K2LiYH6 (Fm-3m) by r2SCAN -> net moment per formula unit 0.00 μB
Mn2Se4Ti (Cm) by r2SCAN -> net moment per formula unit 0.01 μB
Ir2Pb3Te3 (R-3) by r2SCAN+rVV10 -> net moment per formula unit 0.00 μB
Sc13Ge16 (Cmcm) by r2SCAN -> net moment per formula unit 0.00 μB
sarcopside-type Ni3P2O8 (P21/c) by LAK -> net moment per formula unit 6.00 μB
Ta2Zn4N (P2/m) by r2SCAN -> net moment per formula unit 0.00 μB
HgK2Sb2Sr (Pmc2_1) by r2SCAN+rVV10 -> net moment per formula unit 0.00 μB
CrB-type NbB (Cmcm) by r2SCAN+rVV10 -> net moment per formula unit 0.00 μB
Co3Ni2Pt (C2/m) by PBEsol -> net moment per formula unit 6.73 μB
barium digermanide (BaGe2) (Cmcm) by r2SCAN -> net moment per formula unit 0.00 μB
AgCrF6Mg (P321) by PBE+U (remark: another spin order may be lower) -> net moment per formula unit 3.00 μB
CrI6Mg2 (C2/m) by r2SCAN+U+rVV10 -> net moment per formula unit 0.00 μB
Ba2SrBr6 (I4/mmm) by r2SCAN+rVV10 -> net moment per formula unit 0.00 μB
PbPd3 (Pm-3m) by r2SCAN+rVV10 -> net moment per formula unit 0.00 μB
PdV4S8 (P63/mmc) by r2SCAN -> net moment per formula unit 0.00 μB
AlGe (Pbca) by r2SCAN -> net moment per formula unit 0.00 μB
Mn2FeVO6 (P4/mmm) by PBE (remark: another spin order may be lower) -> net moment per formula unit 12.45 μB
C2GeTi3 MAX phase by PBEsol -> net moment per formula unit 0.00 μB
Cd2Mg2S3Te (C2) by HSEsol -> net moment per formula unit 0.00 μB
Nb3W (Fm-3m) by r2SCAN -> net moment per formula unit 0.00 μB
CuGdO2 (R-3m) by r2SCAN (remark: other calculations of this phase find no net moment) -> net moment per formula unit 7.0 μB
Hf8NiSb5Zr2 (I422) by r2SCAN -> net moment per formula unit 0.00 μB
Cr2Li3O6V (C2/m) by r2SCAN -> net moment per formula unit 0.00 μB
Fe8Si (I4/mmm) by r2SCAN -> net moment per formula unit 20.35 μB